Simulation summary

crystal, space group, method, remark, net moment [μB/formula unit]
ThZr(CN2)N2, #99, r²SCAN, -, 0.00
SrMn2Al2O7, #15, PBE+U, another spin order may be lower, 8.00
Fe2OS, #166, GGA-PBEsol, not the ground state, 6.37
Ni3GeTe2, #194, r2SCAN+rVV10, -, 0.00
hexagonal Fe2Ge, -, MS1, another spin order may be lower, 4.34
Tl2NiPdF6, #225, GGA-PBE, -, 0.00
TaFeNi2, #123, BEEF-vdW, -, 0.86
ScCoRhSn, Pmmm, HSE, another spin order may be lower, 1.04